Simulation summary

formula, symmetry, method, remark, highest Γ-point phonon frequency [cm^-1]
La2ZnO4, Pnma, r2SCAN meta-GGA, without LO-TO splitting, 662